First-principles data

At the vdW-DF3-opt2 level, BaCF (C2/m) shows a unit-cell volume of 255.9 Å³ and a number of atoms in the cell of 12.

According to GGA-PBE, rutile-type WO2 has a unit-cell volume of 67.70 Å³, a number of formula units Z of 2 and a volume per atom of 11.28 Å³.

According to r²SCAN, CoP (Pnma) has a unit-cell volume (8 atoms) of 89.93 Å³.

At the GGA-PBE level, GeSi3O8 (Pmmm) shows a unit-cell volume of 102.9 Å³ and a number of formula units Z of 1.

According to HSE06+D3, SrHfS3 (Pnma) has a unit-cell volume (Z = 4) of 430.8 Å³.

At the r²SCAN level, InP2O2N3 (P2_1/c) shows a unit-cell volume of 349.4 Å³ and a number of formula units Z of 4.

According to r²SCAN+rVV10, the Mn-Fe-Ga compound Mn5FeGa2 (P-4m2) has a unit-cell volume (8 atoms) of 103.1 Å³.

At the PET-OMat-S (machine-learned potential) level, V4Rh4As3P (Pm) shows a unit-cell volume of 171.1 Å³, a number of formula units Z of 1 and a volume per atom of 14.25 Å³.

According to MACE-MPA-0 (machine-learned potential), LuCo3CuC (P6/mmm) has a unit-cell volume (Z = 2) of 144.0 Å³.

At the r²SCAN level, AlGaMgO4 (R3m) shows a unit-cell volume (hexagonal axes, Z = 3) of 215.8 Å³ and a volume per atom of 10.27 Å³.

At the PET-OMat-S (machine-learned potential) level, NaGaS2 (I4/mcm) shows a unit-cell volume (Z = 4) of 360.8 Å³.

According to r²SCAN+rVV10, C28H26FeN4O18 (P-1) has a unit-cell volume of 679.1 Å³ and a number of formula units Z of 1.

According to r²SCAN, ZrNiSi (C2/m) has a unit-cell volume of 179.2 Å³ and a number of formula units Z of 4.

At the r²SCAN+D3(BJ) level, ordered BiSe0.5S1.5 (Cm) shows a unit-cell volume (24 atoms) of 597.5 Å³.

According to r²SCAN, the lutetium scandium zinc silicide Lu2Sc4Zn5Si (C2/m) has a unit-cell volume of 458.0 Å³, a number of formula units Z of 2 and a volume per atom of 19.08 Å³.

According to r²SCAN, Hf5ZrVSb2 (Amm2) has a unit-cell volume of 382.0 Å³ and a number of formula units Z of 2.

At the HSE level, BSb (P4_2/mnm) shows a unit-cell volume (Z = 4) of 150.6 Å³ and a volume per atom of 18.82 Å³.

According to PET-OMat-S (machine-learned potential), the La-Co-Al compound LaCoAl6 (P4/mmm) has a unit-cell volume (Z = 1) of 149.8 Å³ and a volume per atom of 18.73 Å³.

According to SevenNet-l3i5 (machine-learned potential), the silver palladium manganese arsenide AgPdMn2As2 (P-4m2) (remark: not the ground state) has a unit-cell volume (6 atoms) of 99.87 Å³.

According to r²SCAN+rVV10, Rh2Si3Se3 (R-3) has a unit-cell volume (hexagonal axes, 96 atoms) of 1778 Å³.

According to MS0, the tin carbide Sn7C (P-43m) has a unit-cell volume (8 atoms) of 236.0 Å³ and a volume per atom of 29.50 Å³.

According to r²SCAN, monoclinic VInO4 (C2/m) has a unit-cell volume (48 atoms) of 662.9 Å³.

According to rVV10, Nb2PdS2Se4 (C2/m) has a unit-cell volume of 393.1 Å³ and a number of formula units Z of 2.

According to r²SCAN+rVV10, rock-salt PbPo has a unit-cell volume (8 atoms) of 289.8 Å³.